{"formula": "indium(III) telluride (In2Te3)", "sg": "Cc", "case": "temperature: 600", "xc": "PET-OMAD, anharmonic (SCPH), on a structure that the potential relaxed and DFT didn't", "vibrational free energy at 600 K by SCPH in a learned potential [meV per atom]": -250.5, "vibrational entropy at 600 K by SCPH in a learned potential [J/(mol K)]": 326.5, "temperature from which it is stable by SCPH in a learned potential [K]": 0.0}
{"formula": "Th3SiC", "sg": "Cmcm", "xc": "PET-OMat, quasi-harmonic to first order, at constant pressure (on a structure that the potential relaxed and DFT didn't)", "heat capacity at constant pressure at 300 K by a learned potential [J/(mol K)]": 117.5}
{"formula": "In2Ni", "sg": "I4/mcm", "xc": "PBEsol, quasi-harmonic to first order, at constant pressure, with the electrons' part, if any", "heat capacity at constant pressure at 300 K by PBEsol [J/(mol K)]": 76.2}
{"formula": "UCs4O5", "sg": "I4/m", "xc": "PBEsol, harmonic", "ratio of the lowest phonon gap's upper edge to its lower (1 if there is no gap) by PBEsol": 1.08, "zero-point energy by PBEsol [meV per atom]": 36.8, "vibrational entropy at 298 K by PBEsol [J/(mol K)]": 370}
{"formula": "hexagonal vanadium disilicide (VSi2)", "xc": "DFT-PBEsol", "lowest optical phonon at the zone centre (negative if imaginary) [cm⁻¹]": 156.5, "mean linear thermal expansion coefficient at 300 K [10⁻⁶/K]": 7.659, "mean Grüneisen parameter at 300 K": 1.530, "heat capacity at constant pressure at 300 K [J/(mol K)]": 63.90, "entropy at 298.15 K [J/(mol K)]": 55.83, "lab value": "linear thermal expansion coefficient = 11.2 10⁻⁶/K (298 K), heat capacity = 63.45 J/(mol K) (298.15 K), standard entropy = 14 cal/(mol K) (298 K)"}
{"formula": "ordered BeTe0.25S0.75", "sg": "P-43m", "xc": "PET-OMAD-S (machine-learned potential)", "mean linear thermal expansion coefficient at 300 K [10⁻⁶/K]": 6.829, "mean Grüneisen parameter at 300 K": 0.843, "heat capacity at constant pressure at 300 K [J/(mol K)]": 38.32, "entropy at 298.15 K [J/(mol K)]": 37.16}
{"formula": "IrYbH3", "sg": "Pm-3m", "case": "element: Ir", "xc": "PBEsol, harmonic, at constant volume", "harmonic heat capacity at 298 K by PBEsol [J/(mol K)]": 74.0}
{"formula": "KRe3O2N4", "sg": "Amm2", "case": "element: K", "xc": "PBEsol, harmonic", "ratio of the lowest phonon gap's upper edge to its lower (1 if there is no gap) by PBEsol": 1.58, "zero-point energy by PBEsol [meV per atom]": 78.2, "vibrational entropy at 298 K by PBEsol [J/(mol K)]": 173, "mean frequency of K's vibrations by PBEsol [cm⁻¹]": 110, "mean force constant of K by PBEsol [N/m]": 32}